DFT results

Crystal; Symmetry; Method; Result
Yb2IrIn8; P4/mmm; r2SCAN meta-GGA; "vibrational entropy (50 K) 85 J/(mol K); vibrational entropy (100 K) 218 J/(mol K); vibrational entropy (200 K) 389 J/(mol K); vibrational entropy (298 K) 496 J/(mol K); vibrational entropy (600 K) 685 J/(mol K); vibrational entropy (1000 K) 825 J/(mol K)"
MgFeSiO4; Pnma; r2SCAN+U; "isochoric heat capacity (50 K) 10.5 J/(mol K); isochoric heat capacity (100 K) 42.0 J/(mol K); isochoric heat capacity (200 K) 93.1 J/(mol K); isochoric heat capacity (298 K) 121.8 J/(mol K); isochoric heat capacity (600 K) 156.1 J/(mol K); isochoric heat capacity (1000 K) 167.3 J/(mol K)"
Ti7In5; C2/m; r2SCAN meta-GGA; "energy above hull 97 meV/atom; cohesive energy 3.88 eV/atom; states at Fermi level 0.71 per eV per atom; unenhanced Sommerfeld coefficient 19.9 mJ/(mol K²); density 6.55 g/cm³"
PdPt8; I4/mmm; r2SCAN meta-GGA; "energy above hull 5 meV/atom; cohesive energy 5.51 eV/atom; states at Fermi level 1.52 per eV per atom; unenhanced Sommerfeld coefficient 32.22 mJ/(mol K²); density 20.16 g/cm³; formation energy with spin-orbit coupling -0.014 eV/atom"